Calculated properties

compound & space group & method & result \\
\hline
L12 HfPt$_3$ & - & r²SCAN & elastic constant (C11) 379 GPa; elastic constant (C12) 188 GPa; elastic constant (C44) 138 GPa \\
CrSiS3 & R-3 & r2SCAN+rVV10 & elastic constant (C15) -4.7 GPa \\
Bi$_2$Hg$_3$S$_2$Cl$_8$ & #12 & r2SCAN+rVV10 & elastic constant (C46) 4.3 GPa \\
Cs2Hg3I8 & Cm & r2SCAN+rVV10 & elastic constant (C44) 3.5 GPa; elastic constant (C55) 4.4 GPa; elastic constant (C66) 6.1 GPa; elastic constant (C15) 0.8 GPa; elastic constant (C25) -2.6 GPa; elastic constant (C35) 0.3 GPa \\
WMn4Al3 & P4/mmm & r²SCAN & elastic constant (C11) 290 GPa; elastic constant (C12) 101 GPa; elastic constant (C13) 95.1 GPa; elastic constant (C33) 186 GPa; elastic constant (C44) 123 GPa; elastic constant (C66) 137 GPa \\
Zn$_2$P$_2$S$_6$ & #148 & r2SCAN+rVV10 & elastic constant (C11) 127 GPa; elastic constant (C12) 43.9 GPa; elastic constant (C13) 7.2 GPa; elastic constant (C33) 33.8 GPa; elastic constant (C44) 7.5 GPa; elastic constant (C14) 0.0 GPa \\
TiMo$_7$ & #123 & r²SCAN & elastic constant (C11) 388 GPa; elastic constant (C12) 217 GPa; elastic constant (C13) 151 GPa; elastic constant (C33) 450 GPa; elastic constant (C44) 89.2 GPa; elastic constant (C66) 148 GPa \\
Ba$_3$MoO$_6$ & #12 & r²SCAN & elastic constant (C46) -12.1 GPa \\
Nb4InSnC2 & P-6m2 & r²SCAN & elastic constant (C11) 278 GPa; elastic constant (C12) 90.3 GPa; elastic constant (C13) 130 GPa; elastic constant (C33) 272 GPa; elastic constant (C44) 107 GPa \\
V$_3$CoNi$_4$ & #139 & r²SCAN & elastic constant (C11) 278 GPa; elastic constant (C12) 215 GPa; elastic constant (C13) 158 GPa; elastic constant (C33) 364 GPa; elastic constant (C44) 145 GPa; elastic constant (C66) 178 GPa \\
TiRhIr$_6$ & #225 & r²SCAN & elastic constant (C11) 547 GPa; elastic constant (C12) 230 GPa; elastic constant (C44) 260 GPa \\
Ca$_2$NiGe$_3$ & #69 & r²SCAN & elastic constant (C44) 31.0 GPa; elastic constant (C55) 56.4 GPa; elastic constant (C66) 31.2 GPa \\
CoMn$_2$SiO$_4$ & #8 & r2SCAN+U & elastic constant (C44) 23.7 GPa; elastic constant (C55) 48.1 GPa; elastic constant (C66) 43.4 GPa; elastic constant (C15) -5.5 GPa; elastic constant (C25) -2.9 GPa; elastic constant (C35) 5.5 GPa \\
CsErZnSe$_3$ & #63 & r2SCAN+rVV10 & elastic constant (C44) 11.5 GPa; elastic constant (C55) 25.8 GPa; elastic constant (C66) 17.9 GPa \\
Hf$_2$ZrFeCu$_2$Al$_3$ & #38 & r²SCAN & elastic constant (C11) 191 GPa; elastic constant (C12) 99.8 GPa; elastic constant (C13) 110 GPa; elastic constant (C22) 206 GPa; elastic constant (C23) 90.3 GPa; elastic constant (C33) 196 GPa \\
Ru$_4$Pt$_3$ & #139 & r²SCAN & elastic constant (C11) 608 GPa; elastic constant (C12) 109 GPa; elastic constant (C13) 203 GPa; elastic constant (C33) 472 GPa; elastic constant (C44) 148 GPa; elastic constant (C66) 130 GPa \\
Hf2ON2 & I4/mmm & r²SCAN & elastic constant (C11) 209 GPa; elastic constant (C12) 146 GPa; elastic constant (C13) 132 GPa; elastic constant (C33) 278 GPa; elastic constant (C44) 22.5 GPa; elastic constant (C66) 140 GPa \\
ZnMnF4 & P21/c & r2SCAN+U & elastic constant (C44) 46.8 GPa; elastic constant (C55) 32.7 GPa; elastic constant (C66) 64.5 GPa; elastic constant (C15) 16.6 GPa; elastic constant (C25) -2.5 GPa; elastic constant (C35) 16.8 GPa \\
Ba$_2$FeZrO$_6$ & #225 & r2SCAN+U & elastic constant (C11) 203 GPa; elastic constant (C12) 125 GPa; elastic constant (C44) 100 GPa \\
Ti$_4$GaN$_2$ & #63 & r²SCAN & elastic constant (C44) 114 GPa; elastic constant (C55) 145 GPa; elastic constant (C66) 166 GPa \\
Ti$_2$NbMn$_3$ & #123 & r²SCAN & elastic constant (C11) 290 GPa; elastic constant (C12) 54.0 GPa; elastic constant (C13) 66.8 GPa; elastic constant (C33) 254 GPa; elastic constant (C44) 60.6 GPa; elastic constant (C66) 60.0 GPa \\
ZrNiRuZn & #47 & r²SCAN & elastic constant (C44) 107 GPa; elastic constant (C55) 97.2 GPa; elastic constant (C66) 79.2 GPa \\
Mn(H$_2$PO$_4$)$_2$·2H$_2$O & #14 & r2SCAN+U+rVV10 & elastic constant (C46) -4.4 GPa \\
Ba$_2$NiRhBi$_4$ & #38 & r2SCAN+rVV10 & elastic constant (C11) 99.5 GPa; elastic constant (C12) 40.2 GPa; elastic constant (C13) 46.7 GPa; elastic constant (C22) 81.9 GPa; elastic constant (C23) 35.4 GPa; elastic constant (C33) 93.7 GPa \\